Computed values

r2SCAN+U predicts that Y2MnO4(AsO4) (I-4m2) (at 300 K) has a Λ_median of heat-carrying phonons of 34 nm, a median group velocity of heat-carrying phonons of 3.5 km s⁻¹ and a median τ of heat-carrying phonons of 9.4 ps.
DFT (r2SCAN) predicts that MnGa2S4 (P-42m) (at 600 K) has a Λ_median of heat-carrying phonons of 51 nm, a median group velocity of heat-carrying phonons of 2.6 km s⁻¹ and a median τ of heat-carrying phonons of 17 ps.
DFT (r2SCAN) gives Ag₂Zn₂TeO₆ (C2/m) (absolute temperature 300 K) a Λ_median of heat-carrying phonons of 42 nm, a median group velocity of heat-carrying phonons of 3.1 km s⁻¹ and a median τ of heat-carrying phonons of 16 ps.
DFT (r2SCAN) predicts that Sr₃In(BO₃)₃ (R-3) (absolute temperature 600 K) has a Λ_median of heat-carrying phonons of 7.2 nm, a median group velocity of heat-carrying phonons of 2.9 km s⁻¹ and a median τ of heat-carrying phonons of 2.1 ps.
DFT (r2SCAN) predicts that InIrO₄ (P2₁/c) (absolute temperature 600 K) has a Λ_median of heat-carrying phonons of 21 nm, a median group velocity of heat-carrying phonons of 3.0 km s⁻¹ and a median τ of heat-carrying phonons of 6.4 ps.
DFT (r2SCAN) gives Nb₂O₃ (C2/c) (absolute temperature 600 K) a Λ_median of heat-carrying phonons of 32 nm, a median group velocity of heat-carrying phonons of 3.8 km s⁻¹ and a median τ of heat-carrying phonons of 7.1 ps.
DFT (r2SCAN) gives orthorhombic Ca₂Ge (absolute temperature 300 K) a Λ_median of heat-carrying phonons of 11 nm, a median group velocity of heat-carrying phonons of 2.3 km s⁻¹ and a median τ of heat-carrying phonons of 4.6 ps.
DFT (r2SCAN) predicts that Ca₂HfSnN₄ (P2/m) (absolute temperature 600 K) has a Λ_median of heat-carrying phonons of 7.3 nm, a median group velocity of heat-carrying phonons of 3.4 km s⁻¹ and a median τ of heat-carrying phonons of 2.4 ps.
r2SCAN+rVV10 gives CaSn₄Te₅ (Immm) (absolute temperature 300 K) a Λ_median of heat-carrying phonons of 3.1 nm, a median group velocity of heat-carrying phonons of 1.4 km s⁻¹ and a median τ of heat-carrying phonons of 1.9 ps.
r2SCAN+rVV10 gives zinc-blende GaSb (F-43m) (at 300 K) a Λ_median of heat-carrying phonons of 480 nm, a median group velocity of heat-carrying phonons of 2.3 km s⁻¹ and a median τ of heat-carrying phonons of 250 ps.
r2SCAN+rVV10 predicts that AlTe (P6₃/mmc) (absolute temperature 600 K) has a Λ_median of heat-carrying phonons of 47 nm, a median group velocity of heat-carrying phonons of 2.0 km s⁻¹ and a median τ of heat-carrying phonons of 22 ps.
r2SCAN+rVV10 predicts that CsPt₂Se₃ (R-3m) (absolute temperature 300 K) has a Λ_median of heat-carrying phonons of 24 nm, a median group velocity of heat-carrying phonons of 1.4 km s⁻¹ and a median τ of heat-carrying phonons of 16 ps.
r2SCAN+rVV10 predicts that LaBiS3 (P21/m) (at 300 K) has a Λ_median of heat-carrying phonons of 19 nm, a median group velocity of heat-carrying phonons of 1.9 km s⁻¹ and a median τ of heat-carrying phonons of 9.8 ps.
DFT (r2SCAN) predicts that HgAs₂O₆ (P-31m) (absolute temperature 300 K) has a Λ_median of heat-carrying phonons of 12 nm, a median group velocity of heat-carrying phonons of 2.8 km s⁻¹ and a median τ of heat-carrying phonons of 3.9 ps.
DFT (r2SCAN) gives Sr2GeO4 (Fddd) (at 300 K) a Λ_median of heat-carrying phonons of 36 nm, a median group velocity of heat-carrying phonons of 2.7 km s⁻¹ and a median τ of heat-carrying phonons of 11 ps.
r2SCAN+rVV10 gives KSb₂ (C2/m) (absolute temperature 300 K) a Λ_median of heat-carrying phonons of 10 nm, a median group velocity of heat-carrying phonons of 1.4 km s⁻¹ and a median τ of heat-carrying phonons of 6.6 ps.